Computed values

With r²SCAN+U, we obtain for cubic bismuth manganese oxide Bi₄Mn₆O₁₉ (space group I23) a ⟨q_Bader⟩(Bi) of 2.12 e, a ⟨q_Bader⟩(Mn) of 2.01 e and a ⟨q_Bader⟩(O) of -1.08 e.
Calculations on aluminum on the silicon site (Al_Si) in monoclinic Al₄SiO₈ (space group C2/m) with r²SCAN with HSE06 band edges (remark: further charges may be stable) yield a FWHM at 300 K of the luminescence from electron capture by a centre of charge 0 of 0.82 eV.
With r²SCAN+rVV10, we obtain for a film of rhombohedral PdCoO₂(0001) on face-centered cubic gold(111) an interface separation energy of 3.65 J/m2, a minimum distance across the interface d_min of 2.80 angstrom and a ΔΦ (PdCoO₂ relative to Au) of -0.968 eV.
Calculations on tetragonal Mo-Ru-Co compound MoRu₂Co (space group P4/mmm) with GGA-PBEsol yield a minimum optical phonon frequency ω_min at the Γ point (imaginary modes negative) of 133.8 cm⁻¹, an ab-plane electron-phonon resistivity at 300 K of 12.06 μΩ-cm, a phonon resistivity ρ_ph parallel to c at T = 300 K of 13.47 μΩ-cm, a λ of 0.445 and an electron mean free path λ (300 K) of 7.109 nm.
With r²SCAN, we obtain for VFe4Ga (space group C2/m) a closest Fe–Fe contact distance of 2.46 angstrom, a nearest-neighbour V–Fe distance of 2.50 angstrom and a nearest-neighbour Fe–Ga distance of 2.55 angstrom.
With r²SCAN + spin-orbit coupling, we obtain for holes in triclinic AsOF₃ (space group P1) a Seebeck coefficient at 900 K and a carrier concentration of 1e+18 cm⁻³ of 799 μV K⁻¹, a Seebeck coefficient at 900 K and a carrier concentration of 1e+19 cm⁻³ of 600 μV K⁻¹, a Seebeck coefficient at 900 K and a carrier concentration of 1e+20 cm⁻³ of 402 μV K⁻¹ and a Seebeck coefficient at 900 K and a carrier concentration of 1e+21 cm⁻³ of 203 μV K⁻¹.
Calculations on tetragonal Sr-Ru-Ir-Ga compound SrRuIrGa₂ (space group I-4m2) with r²SCAN yield an unscreened plasma energy of the conduction electrons of 3.67 eV, a smallest principal value of unscreened ħω_p of 2.37 eV, a lowest plasmon energy ħω_pl of 13.06 eV, a negative of the ratio of the real to the imaginary part of the permittivity at 633 nm of 0.14, a solar absorptivity of the opaque material of 43 % and a T_lum (film thickness 10 nm) of 34 %.
With r²SCAN, we obtain for monoclinic BaPb(CO₃)₂ (space group C2/c) a nearest-neighbour C–O distance of 1.28 angstrom, a nearest-neighbour Pb–O distance of 2.58 angstrom and a nearest-neighbour Ba–O distance of 2.79 angstrom.
With r²SCAN+rVV10, we obtain for non-crystalline Hf₂₄.₆Y₁₀.₅O₆₄.₉ (remark: a learned potential made the glass) a Cahill-Watson-Pohl minimum thermal conductivity at T = 300 K of 0.91 W/m·K, a Cahill–Pohl κ_min in the high-temperature limit of 1.0 W/m·K, a longitudinal sound velocity v_l of 4.98 km/s and a S-wave velocity of 2.53 km/s.
With r²SCAN, we obtain for monoclinic Zr-Ni-Ga compound Zr₂NiGa₃ (space group Cm) a phonon-limited electrical resistivity at 300 K in the lowest-resistivity direction of 30.22 μΩ-cm.
Calculations on La2Ir3AuSb4 (space group P-4m2) with r²SCAN yield a volume-specific absorption cross-section σ_abs/V of a small sphere in H₂O (400–700 nm) of 15 μm²/μm³ and a volume-specific absorption cross-section σ_abs/V of a small sphere in H₂O (700–1350 nm) of 8.1 μm²/μm³.
Calculations on orthorhombic Nd-Pt-Sn compound NdPtSn (space group Pnma) with r²SCAN yield a nearest-neighbour Pt–Sn distance of 2.72 angstrom and a nearest-neighbour Nd–Pt distance of 3.10 angstrom.
With PET-OMat-S (machine-learned potential), we obtain for orthorhombic Pd-Cu compound Pd₇Cu (space group Fmmm) an incompressibility of 155 GPa.
Calculations on YPt4Sn12 (space group Im-3) with r²SCAN yield a g(E_F) of 0.47 per eV per atom.
Calculations on UO3 (space group Cmcm) with HSE yield a calculated band-gap energy of 3.58 eV. Experiment gives UO3 (phase not stated) a band gap of 2.3 eV.
With r²SCAN+rVV10, we obtain for a film of hexagonal NdGa₂(10-11) on hexagonal lithium peroxide (10-10) a minimum distance across the interface d_min of 1.85 angstrom and a dipole potential step across the interface of 1.70 eV.
With PET-MAD-S 1.6 (machine-learned potential), we obtain for tetragonal ordered Mg₀.₅Cd₀.₅Te (space group P-4m2) (at a pressure of 1.5 GPa) an average κ_L at 300 K of 5.333 W/m·K, a basal-plane (⊥ c) lattice thermal conductivity at T = 300 K of 5.416 W/m·K, a c-axis lattice thermal conductivity at 300 K of 5.169 W/m·K and an orientation-averaged phonon thermal conductivity at 300 K for isotopically pure material of 5.445 W/m·K.
With r²SCAN, we obtain for hexagonal Ti₄C₂PS (space group P-6m2) an incompressibility of 192 GPa.
With r²SCAN+rVV10, we obtain for trigonal barium strontium antimonide BaSr₂Sb₂ (space group P-3m1) a Ba phonon band center of 70 cm⁻¹, a Sr phonon band center of 104 cm⁻¹ and a Sb phonon band center of 90 cm⁻¹.
With MS-B86bl, we obtain for TaCoNi2 (space group Pmmn) a density of states within about 0.2 eV of the Fermi energy of 0.600 states/eV per atom.
With r²SCAN, we obtain for Sr2Ni3RhGe4 (space group P-4m2) an elastic constant C11 of 163 GPa, an elastic constant C12 of 51.2 GPa, an elastic constant C13 of 76.8 GPa, an elastic constant C33 of 134 GPa, an elastic constant C44 of 66.9 GPa and an elastic constant C66 of 36.3 GPa.
With r²SCAN, we obtain for gallium nitride with a Sc₂Zr₂O₇ overlayer (remark: a learned potential made the glass) a density of the dielectric of 4.495 g/cm^3 and an insulator's high-frequency relative permittivity ε_∞ of 4.318.
Calculations on Er on Pr's site in PrErH2Cl4 (space group P-6m2) with r²SCAN+rVV10 with HSE06 band edges (remark: Its formation energy is below zero at every Fermi level, so either the crystal takes up this defect in bulk, or a competing phase that would limit it isn't listed; 4f levels left out) yield a donor level (+/0) above E_v of 1.06 eV and a donor level (+/0) below E_c of 3.94 eV.
With r²SCAN+U shifted to the HSE06 gap, we obtain for rhombohedral nickel scandium fluoride NiScF₆ (space group R-3) a n_∞ of 1.59, an ε_∞ of 2.52, a real refractive index (589 nm) of 1.62, a Δn (long-wavelength limit) of 0.006, a 589 nm birefringence of 0.008 and a reciprocal dispersive power of 20.
Calculations on a film of cubic silver bromide (110) on cubic aluminum arsenide (110), lattice match 2 with r²SCAN+rVV10 yield an interface separation energy of 1.21 J/m2, a minimum distance across the interface d_min of 2.48 angstrom and a dipole potential step across the interface of 0.319 eV.
With r²SCAN+rVV10, we obtain for R-3m PtCoO2(0001) on P2/c ScTaO4(110) (remark: this method failed a lab check: work of separation) an interface separation energy of 2.30 J/m2.
Calculations on a (001)-oriented monoclinic Ba₂Yb(BO₃)₂Cl surface (space group P2₁/m) (top layer Ba, then Cl) with r²SCAN yield a sphere-integrated magnetisation of the outermost ytterbium atoms of 0.93 μ_B.
With HSE06 + spin-orbit coupling, we obtain for In0.1875Al0.5Ga0.3125N/GaN on GaN(0001) (remark: this method failed a lab check: barrier for holes) a valence band offset of In₀.₁₈₇₅Al₀.₅Ga₀.₃₁₂₅N with respect to GaN of -0.131 eV.
Calculations on hexagonal Nb-V-Ni compound Nb₂V₃Ni (space group P6₃/mmc) with r²SCAN (remark: metallic, and in good metals electrons carry most of the heat) yield a ratio of bulk modulus to shear modulus of 2.63, a longitudinal speed of sound of 6.34 km/s, a sound velocity v_T (shear mode) of 3.18 km/s, a mean sound velocity v_m of 3.57 km/s, a Debye temperature (Θ_D) of 436 K and a minimal lattice thermal conductivity (k_min) of 1.2 W/m·K.
Calculations on the (0001) surface of MgRu2O6 (space group P321) (ending in 6 O (out of 9 O) over Mg2Ru3 and, on the other side, ending in 3 O (out of 9 O) over MgRu3, 9 O and Mg2Ru3) with r²SCAN yield a mean E_surf of 1.51 J/m2 and a mean direction-averaged surface stress (tensile positive) of -1.4 N/m.
With HSE06 + spin-orbit coupling, we obtain for free carriers (electrons) in claudetite (As₂O₃) (space group P2₁/c) a maximum power factor divided by relaxation time at 300 K of 7.9 ×10¹⁰ W/(m K² s), a maximum power factor divided by relaxation time at 600 K of 19 ×10¹⁰ W/(m K² s) and a maximum power factor divided by relaxation time at 900 K of 28 ×10¹⁰ W/(m K² s).
Calculations on Hf3Te2Se (space group R32) with optPBE-vdW yield a minimum optical phonon frequency ω_min at the Γ point (imaginary modes negative) of 85.36 cm⁻¹.